{"formula": "Sr2PbO4", "sg": "P2_1/m", "xc": "DFT-r2SCAN", "average distance from the Pb site to its 4 nearest neighbors [Å]": 2.072}